1. CuSe2O5 (C2/c): r2SCAN+rVV10 hole mass (at 3° from c) 2.9 m_e, hole mass (at 3° from the normal to the bc plane) 5.7 m_e, hole mass (along b) 7.6 m_e
2. Ni2MgCa6 (Immm): DFT (r2SCAN) mean Bader basin volume (Ca) 19.6 Å³, mean Bader basin volume (Mg) 60.3 Å³, mean Bader basin volume (Ni) 38.1 Å³
3. Cr5Ba5O14 (P-3m1), (01-12) slab: DFT (r2SCAN) work function 3.67 eV
4. In7Sb (Fm-3m), 121Sb Mössbauer spectroscopy: DFT (r2SCAN) isomer shift against InSb (Sb) -2.99 mm/s, quadrupole coupling (Sb) 0.00 mm/s